Calculated properties

| compound | symmetry | theory | remark | result |
|---|---|---|---|---|
| Co(N$_2$H$_5$)$_2$(SO$_4$)$_2$ | P$\bar{1}$ | r2SCAN+U+rVV10 | One compound that might be among its lowest competing phases, Co9S8 (structure by analogy, space group C222, with 34 atoms in its primitive cell), went uncalculated, so the energy above the hull may be too low | distance to the convex hull 87 meV/atom |
| RbCaMnCl5 | C2/c | r2SCAN+U+rVV10 | - | distance to the convex hull 55 meV/atom; D$_{calc}$ 2.47 g/cm3 |